Simulation summary

## H₂CoSeO₅ in C2/c, no. 15
PET-OMat-S (machine-learned potential) results
conventional cell volume: 404.0 Å³
number of atoms in the cell: 36
volume per atom: 11.22 Å³

## C₆H₄ClNO in P2₁, no. 4
rVV10 results
unit-cell volume: 296.9 Å³
number of atoms in the cell: 26

## TaNbP₂ in P3m1, no. 156
LDA results
cell volume: 73.87 Å³
number of formula units Z: 1

## La₄SnPb₃O₄ in I4mm, no. 107
GAM results
cell volume V (Z = 2): 612.1 Å³

## TaNbSe8ICl in P1
rev-vdW-DF2 results
cell volume (12 atoms): 305.8 Å³

## CuAu-ordered AlGaN₂
WC results
unit cell volume: 43.85 Å³
number of formula units Z: 1

## SrMoO₄ in I4₁/amd, no. 141
r2SCAN-L results
conventional cell volume: 403.2 Å³
number of formula units Z: 4

## NiRu₈Zn₇Sb₈ in Fm3̄m, no. 225
r2SCAN+rVV10 results
conventional cell volume: 1674 Å³
number of atoms in the cell: 96

## LaScSe3 in Pnma
HSEsol results
unit cell volume (20 atoms): 473.6 Å³
volume per atom: 23.68 Å³

## MnSnTa₂O₈ in C2/m, no. 12
PBEsol results
cell volume V: 344.8 Å³
number of formula units Z: 2

## Mg₃Pt₂Al₄ in C2/m, no. 12
PBEsol results
cell volume: 303.6 Å³
number of formula units Z: 2

## FePdSbO5 in P2/m
r2SCAN+U+rVV10 results
conventional cell volume: 180.6 Å³
number of formula units Z: 2
volume per atom: 11.29 Å³

## NiFe in P2/m, no. 10
EAM (force field) results
cell volume V: 84.11 Å³
number of formula units Z: 4

## Ta₂MoRu₃Si₃ in Amm2, no. 38
PBEsol results
unit cell volume: 255.5 Å³
number of atoms in the cell: 18

## MgCd₂Se₃ in P6₃mc, no. 186
PBEsol results
unit cell volume: 329.8 Å³
number of atoms in the cell: 12

## Zr₃Ti₃CoSeS in P6̄, no. 174
LDA results
unit cell volume (Z = 1): 142.8 Å³

## Nb2VFe in P4/mmm
r2SCAN results
unit cell volume (4 atoms): 59.80 Å³

## BeIn₂S₄ in I4̄, no. 82
r2SCAN+rVV10 results
unit-cell volume (Z = 2): 306.7 Å³

## Sr2InTaO6 in I4/m
PBEsol results
conventional cell volume (20 atoms): 267.2 Å³

## In₅GaP₄Sb₂ in Pmm2, no. 25
BEEF-vdW results
unit cell volume: 347.2 Å³
number of formula units Z: 1
volume per atom: 28.93 Å³

## In4Sb3As in P3m1
r2SCAN+SOC results
unit-cell volume: 268.0 Å³
number of atoms in the cell: 8

## Rb11SbTe4 in I4/m
r2SCAN+rVV10 results
unit-cell volume (Z = 2): 1547 Å³
volume per atom: 48.33 Å³

## Sc₃Ge₂ in P4/mbm, no. 127
r2SCAN results
cell volume V (Z = 2): 200.1 Å³
volume per atom: 20.01 Å³

## Tl₂HfBr₂I₄ in C2/m, no. 12
PET-MAD-S 1.6 (machine-learned potential) results
volume of the unit cell (18 atoms): 683.2 Å³
volume per atom: 37.95 Å³

## RbLaPuBr6 in P-31c
r2SCAN+rVV10 results
unit cell volume: 718.0 Å³
number of formula units Z: 2

## B₂P₂H₁₀ in P1, no. 1
r2SCAN+rVV10 results
conventional cell volume: 139.7 Å³
number of formula units Z: 1

## USiO₄ in I4₁/a, no. 88
MACE-MPA-0 (machine-learned potential) results
unit-cell volume: 276.5 Å³
number of atoms in the cell: 24

## BaRhRuSn₂ in P4/nmm, no. 129
r2SCAN results
volume of the conventional unit cell (10 atoms): 233.6 Å³

## AuAg4CuSn4 in Pm
MACE-MPA-0 (machine-learned potential) results
unit cell volume: 219.6 Å³
number of formula units Z: 1

## CuAgAl2S4 in I-4
PBEsol results
cell volume: 309.2 Å³
number of atoms in the cell: 16

## Au₂GaAlSe₄ in I4̄, no. 82
r2SCAN+rVV10 results
cell volume V: 384.3 Å³
number of atoms in the cell: 16

## Na₄BaSb₂ in R3̄m, no. 166
PET-MAD-S 1.6 (machine-learned potential) results
volume of the conventional unit cell (hexagonal axes, Z = 3): 663.1 Å³